DFT results

ScNbV2P2 (scandium niobium vanadium phosphide) [I4mm] was studied in PET-OMAD-S (machine-learned potential), where its single-crystal elastic constant C44 equals 97.86 GPa and its ν_VRH equals 0.301.
Within r2SCAN shifted to the HSE06 gap, InSiO3 [P-31m] is found to have a lowest photon energy with direct absorption coefficient α_dir ≥ 1 μm⁻¹ of 4.38 eV, a calculated absorption onset relative to the band gap of 0.02 eV, a lowest photon energy with direct absorption coefficient α_dir ≥ 10 μm⁻¹ of 5.26 eV, an α_dir(589 nm) of 0.00 per μm and a maximum theoretical PV efficiency for a 0.5-micrometer-thick absorber (direct absorption only) of 0.0 %.
MgNiF5 (magnesium nickel fluoride) [P21/c] was studied in r2SCAN+U, where its cell volume per atom equals 11 Å3/atom.
Within DFT (LDA), Ir4Au5Ni [P4/mmm] is found to have a calculated band gap of 0.0 eV.
Within DFT-r2SCAN, the Ba-Rh-Sn-Bi compound Ba2Rh4Sn3Bi [P-4m2] is found to have a DOS(E_F) of 0.60 per eV per atom.
Within r2SCAN+U, the (010) FeRbP2O7 surface [P21/c] (a half-occupied layer of O termination above O, O, O, FePO, P, Rb, O, O, O, O, Rb, P, FePO, O, O, O and 2 O, from the bulk band edges) is found to have a surface ionization potential of 7.9 eV.
The (0001) surface of rhombohedral B4C [R-3m] (ending in 3 B over C, from the bulk band edges) was studied in DFT-r2SCAN, where its surface EA equals 3.8 eV.
Sr7Bi23O40 (strontium bismuth oxide) [C2/m] was studied in r2SCAN+rVV10, where its E_f equals -1.6 eV/atom.
Within r2SCAN+rVV10, InSb3 [Amm2] is found to have a DOS(E_F) of 0.27 per eV per atom.
SrY2Te3 (strontium yttrium telluride) [Immm] was studied in DFT-r2SCAN, where its transparency bandwidth above the lowest plasmon energy equals 0.00 eV, its width of the energy window where the principal components of Re ε differ in sign equals 0.00 eV, its C* (CIE L*C*h) equals 18, its lightness in CIE L*a*b* colour space equals 39, its a* (CIE 1976 L*a*b*) equals 12 and its yellowness (b*) equals -13.
the Mo-Fe compound Mo3Fe [Pm-3n] (at the lattice parameters of V3Fe) was studied in DFT-PBEsol (remark: doubtful: two programs disagree under PBEsol), where its maximum site-projected spin moment equals 0.398 μ_B.
amorphous Ge29Se71 was studied in r2SCAN+rVV10 (remark: a learned potential made the glass), where its optical dielectric constant equals 6.00 and its ε_s equals 7.86.